Computed values

Formula & Symmetry & Functional & Electron effective mass m* [m0] \\
\hline
InSiPSe & P63mc & HSE06 with spin-orbit coupling where it matters, over all directions & 0.37 \\
triclinic Rb$_3$InP$_2$ & P$\bar{1}$, triclinic & r2SCAN+rVV10 & 0.24 \\
monoclinic K$_2$PbThTe$_4$ & P2/m, monoclinic & r2SCAN+rVV10 & 0.85 \\
orthorhombic RbNiPaSe$_3$ & Cmcm, orthorhombic & r2SCAN+rVV10 & 16.00 \\
trigonal CaAg$_2$C$_2$O$_6$ & P$\bar{3}$, trigonal & SCAN & 0.65 \\
tetragonal BaPuO$_2$N & P4/mmm, tetragonal & r2SCAN meta-GGA & 11.00 \\
C22H26CdN4O6 & C2 & r2SCAN+rVV10 & 2.50 \\
rhombohedral FrBi(SO$_4$)$_2$ & R$\bar{3}$, rhombohedral & r2SCAN meta-GGA & 0.95 \\
Cs3Rb2I5 & C2/m & r2SCAN+rVV10 & 0.35 \\
monoclinic Zn$_2$InRuO$_6$ & C2/c, monoclinic & r2SCAN meta-GGA & 6.00 \\
ordered Ba0.5Ca0.5InCl3 & R3, No. 146 & r2SCAN+rVV10 & 1.00 \\
monoclinic C$_4$H$_8$Br$_2$CuN$_2$O$_4$ & C2/c, monoclinic & r2SCAN+rVV10 & 23.00 \\